DFT results

formula; space group; theory; elastic constant C44 [GPa]; VRH Poisson's ratio; polycrystalline longitudinal sound velocity [km s⁻¹]; shear sound speed (polycrystalline) [km s⁻¹]; elastic-constant Debye temperature T_D [K]
MgGa2Te4; I-42m; MACE-MPA-0 (machine-learned potential); 16.60; 0.296; 3.157; 1.700; 176.0
CaAg4P2; R-3m; PET-MAD-S 1.6 (machine-learned potential); 22.59; 0.343; 3.891; 1.902; 238.6